[PBEsol] V2Ni2Au (P4/mbm, No. 127): electronic density of states near the Fermi level (within about 0.2 eV) = 0.898 states/eV per atom
[r2SCAN+U] eveite Mn2(AsO4)(OH), for T = 300 K: lattice thermal conductivity along the a axis = 2.0 W/m-K, κ_ph ∥ b = 3.0 W/m-K
[r²SCAN] NiAuCu3In (P-6m2): electronic density of states near the Fermi level (within about 0.2 eV) = 0.372 states/eV per atom
[HSE06] ScAlCO (P-3m1, No. 164): HSE06 Fermi surface complexity factor for electrons = 6.6, smallest principal electron effective mass (HSE06) = 0.41 m0, effective mass m* of electrons along the axis of largest mass from the HSE06 hybrid functional = 2.27 m0, smallest HSE06 direct gap between the first and second conduction bands near the band edge = 0.15 eV, assured electron Fermi-surface complexity factor N_v*K* at the HSE06 level = 6.6, assured DOS mass m_d* for electrons from HSE06 = 2.00 m0
[r2SCAN+rVV10] Mg5GeBr12 (C2/m): E_form = -1.51 eV per atom
[r²SCAN] Ti6WSn (Amm2, No. 38): N(E_F) with SOC = 0.89 per eV per atom
[HSE06 + SOC] BaNb2O6 (Pbam, No. 55), p-type conduction: S (900 K, doping 1e+18 cm⁻³) = 803 uV/K, S (900 K, doping 1e+19 cm⁻³) = 605 uV/K, S (900 K, doping 1e+20 cm⁻³) = 407 uV/K, S (900 K, doping 1e+21 cm⁻³) = 213 uV/K
[r²SCAN] Mg2Ir3PtGe4 (P-4m2, No. 115): unscreened Drude plasma energy = 4.06 eV, minimum unscreened plasma energy over polarizations = 2.95 eV, lowest volume plasmon energy E_p = 18.73 eV, Q_LSP (−ε′/ε″) at 633 nm = 0.01, solar absorptance of an opaque sample = 41 %, visible light transmittance of a 10 nm film = 23 %
[r²SCAN] BiMg2O4 (C2/m): mass density = 5.93 g/cm^3, energy relative to competing phases = 135 meV/atom, cohesive energy = 4.48 eV per atom
[r2SCAN+rVV10] ordered Ni2Sn0.5Si0.5O4 (F-43m, No. 216), at p = 4 GPa: largest atomic spin magnetic moment = 1.664 μB
[r²SCAN] Nb5Si3P (P6_3/mcm, No. 193): G = 89 GPa, tensile modulus = 231 GPa
[r²SCAN] LaSc4Zn5 (P4/mmm): imaginary dielectric function ε_2 (interband only) at 3 eV = 10, imaginary dielectric function ε_2 (interband only) at 5 eV = 7.3
[HSE06 with spin-orbit coupling where it matters, over all directions] InAlTe2 (I4/mcm): conduction-band effective mass = 0.41 m0
[r2SCAN+rVV10] Na3BaSr2BiSb2 (Amm2): E_hull = 3 meV/atom, cohesive energy = 2.97 eV per atom, mass density = 4.66 g/cm^3, formation enthalpy with spin-orbit coupling = -1.001 eV per atom
[r2SCAN+rVV10] divanadium carbide (111)/silver (111) interface: W_sep = 2.36 J/m^2, work of adhesion (capped at twice the metal surface energy) = 2.36 J/m^2, contact angle θ = 25 deg, metal–substrate distance = 1.66 angstrom
[r²SCAN] Co4Ni5 (I4/m): cobalt 3d density of states at the Fermi energy per eV per cobalt atom = 0.76, nickel 3d density of states at the Fermi energy per eV per nickel atom = 0.92
[r2SCAN+rVV10] ordered Mg0.5Zn0.5Se (Pnma, No. 62): E_hull = 148 meV/atom, cohesive energy = 3.23 eV per atom, mass density = 3.66 g/cm^3
[AFQMC] tetradymite Bi2Te2S: cohesive energy = 2.944 eV per atom
[r2SCAN+rVV10] OsBr2Cl6 (P2_1/c, No. 14): atomic volume = 27.6 Å^3/atom
[r²SCAN] La2BiInO7 (Imma, No. 74) (remark: without LO-TO splitting): highest optical phonon frequency at Γ = 645 cm-1
[r2SCAN+rVV10 shifted to the HSE06 gap] RbLiSnO2 (C2/m, No. 12): refractive index along c* at a wavelength of 589 nm = 1.94, refractive index along the a axis at 589 nm = 2.04, real part of the refractive index for E ∥ b at 589 nm = 2.21
[PBEsol] SrMg2SnGe (I4mm), 1 + 1 superlattice: calculated E_g = 0.00 eV
[r2SCAN+rVV10] tetragonal copper indium sulfide (103) with a tetragonal copper indium diselenide (103) overlayer, fit 3 (remark: not checked against measurements): valence-band offset (CuInSe2 minus CuInS2) = 0.13 eV, conduction-band offset (CuInSe2 minus CuInS2) = -0.21 eV; vs experiment: the interface of CuInS2 with CuInSe2 (chalcopyrite): valence band offset = 0.87 eV (in size, XPS)
[WC] Rh3CuZn2 (Cmmm): calculated E_g = 0.00 eV
[HSE06] Cu2O (Pn-3m), Cl on O's site next to Na on Cu's site: metastable (+/0) thermodynamic transition level above the valence band edge = 1.27 eV, metastable (+/0) thermodynamic transition level below the conduction band edge = 0.76 eV
[HSE06 + SOC] Cs2Se3 (Cmc21): intrinsic electron or hole concentration at 900 K = 1.2e+16 cm^-3
[r2SCAN+rVV10] TlBi3O4Cl2 (Amm2, No. 38): atomic volume = 19.5 Å^3/atom
[r2SCAN+rVV10] SrSc2Se4 (Pnma, No. 62): electron effective mass along [010] = 0.33 m0, m_e*[001] = 0.97 m0, electron m* (∥ a) = 1.5 m0
[r2SCAN, from the optical spectrum] Y2ON (R-3m, No. 166): free-carrier plasma frequency ω_p = 5.82 eV
[r2SCAN+rVV10] AgIn3Sb2Te2 (P-4m2, No. 115): N(E_F) with SOC = 0.006 per eV per atom
[r²SCAN] TiIr2Al8 (Immm): lightness in the CIE L*a*b* color space = 74, a* value = 5, CIE 1976 b* coordinate = -2, C* = 5
[r2SCAN+rVV10] C4H10N8O6Sr (P-1, No. 2): C 2p electron count per atom (filled states) = 2.2, centroid of the occupied C 2p PDOS (E_VBM = 0) = -6.23 eV, O 2p electron count per atom (filled states) = 5.0, centroid of the occupied O 2p PDOS (E_VBM = 0) = -4.16 eV, N 2p electron count per atom (filled states) = 3.2, centroid of the occupied N 2p PDOS (E_VBM = 0) = -4.97 eV